First-principles data

crystal	symmetry	case	method	remark	result
YMo3O6	P-1	-	a learned potential, on a structure that the potential relaxed and DFT didn't	-	volume by a learned potential, on a structure that it relaxed and DFT didn't 11.98 Å³ per atom; formation energy by a learned potential, on a structure that it relaxed and DFT didn't -2.392 eV per atom; energy above rivals by a learned potential, on a structure that it relaxed and DFT didn't 18 meV per atom
Fe2O(CO3)2	P21/c	-	r²SCAN+U	-	formation energy -1.5 eV/atom
Rb2BeSiSe4	Fddd	-	r²SCAN+rVV10 shifted to the HSE06 gap	-	refractive index at long wavelengths 2.06; electronic permittivity 4.23; refractive index at 589 nm 2.13; birefringence at long wavelengths 0.113; birefringence at 589 nm 0.127; Abbe number 20
CaAuGa	Pnma	-	DFT (r2SCAN)	-	longest distance from Ca to its first shell of neighbours 3.821 Å
Rb2CuAs	Cmcm	-	hybrid DFT (HSE06)	-	calculated least direct gap 1.80 eV; calculated band gap with spin-orbit coupling 1.80 eV
YTaGe(100) slab	P4/nmm	film 6.0 angstroms in thickness	HSEsol+SOC	-	density of states within about 0.2 eV of the Fermi level 0.893 states/eV per atom
LiBiSe2	R-3m	-	r²SCAN+rVV10	-	shear modulus 26 GPa; Young's modulus 64 GPa
Sc2IrPt3Ge4	P-4m2	-	DFT (r2SCAN)	-	nearest neighbours (Pt–Ge) 2.38 Å; nearest neighbours (Ir–Ge) 2.49 Å; nearest neighbours (Sc–Ge) 2.98 Å
HgSnS	P21/m	-	r²SCAN+rVV10	without LO-TO splitting	highest zone-center phonon 255 cm-1
Te2Se	P63mc	at 300 K	r²SCAN+rVV10	-	median speed (heat carriers along the worst direction) 1.1 km/s; median lifetime (heat carriers along the worst direction) 29 ps
yttrium borate(110) slab	Cmcm	O termination above B and Y2BO5	DFT (r2SCAN)	-	outer atoms move out from slab middle (O) 0.00 Å
BaSrCu2S3	P21/m	-	DFT (r2SCAN)	-	magnetic moment 0.0 μB/atom
BaIn2F8	C2/m	-	hybrid DFT (HSE06)	-	electronic permittivity 2.51; refractive index 1.58; birefringence 0.023; reflectance below the gap 0.051; electronic polarisability 11.3 Å³ per formula unit
ZrAsS	P4/nmm	-	HSE06+D3	-	volume 17 Å³/atom
MgFe2O5	Cmcm	temperature: 600 K	r²SCAN+U	-	lattice thermal conductivity 3.8 W/(m K); isotopically pure lattice thermal conductivity 3.8 W/(m K); lattice thermal conductivity in 100 nm grains 3.1 W/(m K); lattice thermal diffusivity 1.1 mm²/s; isochoric heat capacity 3.49 MJ/(m³ K); heat capacity weighted anharmonic linewidth percent of frequency 6.5
WRu7	P-6m2	temperature: 600 K	DFT (r2SCAN)	-	frequency below which heat is carried (50%) 138 cm-1; frequency below which heat is carried (90%) 206 cm-1
La2Rh4IrB4	Fmmm	Mössbauer hyperfine parameters of 193Ir	DFT (r2SCAN)	-	isomer shift against Ir metal (Ir) 0.47 mm/s
LuAlSi2O7	C2	-	HSE06+BSE	doubtful	binding energy of the lowest direct exciton 1.460 eV; refractive index at 589 nm with excitons 1.849
SrP3	C2/m	-	DFT (r2SCAN)	-	density 3.36 g/cm³; energy above competing phases -30 meV/atom; states at Fermi level 0.01 per eV per atom
W2RuAg	P4/mmm	-	DFT (r2SCAN)	-	formation energy 0.5 eV/atom
Si2(CN2)N2	Aea2	aluminum atom occupying a carbon lattice site	r²SCAN with HSE06 band edges	-	unpaired electrons (charge +2) 1; unpaired electrons (charge +1) 2; unpaired electrons (charge 0) 1; unpaired electrons (charge -1) 0.00
film of In(101) [I4/mmm] on YCu5(0001) [P6/mmm]	-	-	r²SCAN+rVV10	-	work of separation 2.29 J/m²; shortest distance across 2.71 Å; contact potential -0.637 eV
ZrAsO4	Cm	-	DFT (r2SCAN)	-	distance to the next valence band 0.06 eV
Zn2SiO4-III	Pnma	electrons	HSE06 + SOC	-	highest power factor over relaxation time (300 K) 2.6 ×10¹⁰ W/(m K² s); highest power factor over relaxation time (600 K) 7.2 ×10¹⁰ W/(m K² s); highest power factor over relaxation time (900 K) 13 ×10¹⁰ W/(m K² s)
CoPO4	Pna21	-	r²SCAN+U	-	formation energy -1.9 eV/atom
wurtzite aluminum nitride	-	gallium–hydrogen defect pair (Ga_Al–H_i)	hybrid DFT (HSE06)	shallow levels aren't counted	highest stable charge 1 e; lowest stable charge -1 e
Fe3B4	Immm	-	DFT (r2SCAN)	-	largest atomic moment 1.82 μB; magnetisation 0.00 T; size of the spin polarisation at Fermi level 0.00 %; lead of parallel spins over the best other order -12 meV per magnetic atom
Hf2CS	R-3m	-	DFT (r2SCAN)	-	resistivity at 300 K 35 μΩ cm
SbO2F	Cc	-	DFT (r2SCAN)	signs depend on the cell's orientation	piezoelectric strain coefficient (d11) 1.0 pC/N; piezoelectric strain coefficient (d12) -0.1 pC/N; piezoelectric strain coefficient (d13) -0.3 pC/N; piezoelectric strain coefficient (d15) -2.6 pC/N; piezoelectric strain coefficient (d24) 2.7 pC/N; piezoelectric strain coefficient (d26) 5.0 pC/N
Ca2Pd3AuSb4	P-4m2	-	DFT (r2SCAN)	-	resistivity times mean free path along worst axis 30.2 ×10⁻¹⁶ Ω m²
Rb2Pd3S4	Fmmm	temperature: 600 K	DFT (r2SCAN)	-	lattice thermal conductivity 1.0 W/(m K); isotopically pure lattice thermal conductivity 1.0 W/(m K); lattice thermal conductivity in 100 nm grains 0.96 W/(m K); lattice thermal diffusivity 0.63 mm²/s; isochoric heat capacity 1.62 MJ/(m³ K); heat capacity weighted anharmonic linewidth percent of frequency 4.9
MoCo	P4/mmm	+2% (001) biaxial strain, out-of-plane dimension fixed	PET-OMat-S (machine-learned potential)	-	energy relative to the unstrained cell 16.98 meV/atom; mean in-plane stress, positive in tension 10.05 GPa